Calculated properties

| crystal | space group | theory | plasma frequency [eV] | v$_F$,rms [×10⁵ m/s] | product of electrical resistivity ρ and carrier mean free path λ [×10⁻¹⁶ Ω m²] | min. plasma freq. [eV] | largest principal value of ω$_p$ [eV] | product of resistivity and electron mean free path along the most favourable axis [×10⁻¹⁶ Ω m²] |
|---|---|---|---|---|---|---|---|---|
| MgZnAl | Pnma | r2SCAN | 5.84 | 9.41 | 14.4 | 4.43 | 6.66 | 11.3 |
| CrCoP2 | P21/m | r2SCAN | 2.63 | 2.55 | 19.9 | 2.02 | 3.46 | 10.9 |
| Ag$_8$Ga$_2$Al$_3$ | C2/m | r2SCAN | 4.67 | 7.69 | 18.9 | 4.44 | 5.04 | 16.8 |
| Rh$_4$Ir$_3$Zn | C2/m | r2SCAN | 3.96 | 3.38 | 11.5 | 3.75 | 4.06 | 10.6 |
| Sr$_2$Mg | P4/mmm | r2SCAN | 3.41 | 4.36 | 20.5 | 3.05 | 3.58 | 19.7 |
| Ta$_5$VFe$_4$ | P4/mmm | r2SCAN | 3.81 | 3.47 | 13.1 | 2.68 | 4.26 | 10.6 |
| Fe$_3$Ni | I4/mmm | r2SCAN | 6.37 | 5.06 | 9.03 | 6.32 | 6.47 | 8.86 |
| BaPd$_2$Cu$_3$ | P6/mmm | r2SCAN | 4.83 | 7.38 | 16.2 | 4.79 | 4.91 | 16.1 |
| Ir4Ga8B | I41/acd | r2SCAN | 1.95 | 2.69 | 37.5 | 1.34 | 2.20 | 29.9 |
| CoIr | Cm | r2SCAN | 4.81 | 3.56 | 8.27 | 4.07 | 5.40 | 6.90 |
| Ca$_2$Mg$_3$Ir | P6$_3$/mmc | r2SCAN | 3.37 | 3.79 | 17.5 | 3.37 | 3.38 | 17.1 |
| Ti$_2$Pd$_3$Au$_3$ | R32 | r2SCAN | 3.78 | 4.69 | 17.4 | 3.77 | 3.80 | 17.2 |